Calculations on VB3 (R-3m) (ε_[1-100] = -1.6%, uniaxial) with PBEsol+DMFT yield an electronic heat capacity coefficient γ of 0.988 mJ/(mol K²).
With r²SCAN, we obtain for Mg10Zn3In3 (P-62m) an energy above hull of 72 meV/atom, a cohesive energy of 1.85 eV/atom, a states at Fermi level of 0.33 per eV per atom, an unenhanced Sommerfeld coefficient of 12.3 mJ/(mol K²) and a density of 3.81 g/cm³.
With r²SCAN, we obtain for YMg3Cu3 (P63/m) an energy above hull of 59 meV/atom, a cohesive energy of 3.10 eV/atom, a states at Fermi level of 0.44 per eV per atom, an unenhanced Sommerfeld coefficient of 7.21 mJ/(mol K²) and a density of 4.53 g/cm³.
Calculations on Ba2CaSi6 (R-3) with GGA-PBEsol yield a mean linear thermal expansion coefficient at 300 K of 10.43 10⁻⁶/K, a mean Grüneisen parameter at 300 K of 1.109, a heat capacity at constant pressure at 300 K of 206.82 J/(mol K) and an entropy at 298.15 K of 271.62 J/(mol K).